Computed values

With r2SCAN, we obtain for Ba3Cu3Zn8 (space group No. 71) a hyperbolic bandwidth of 0.00 eV and an average interband dielectric loss factor ε″ over the 800–2500 nm band of 30. Calculations on CaRuAs2 (space group No. 129) with r2SCAN yield a hyperbolic bandwidth of 1.06 eV and an average interband dielectric loss factor ε″ over the 800–2500 nm band of 12.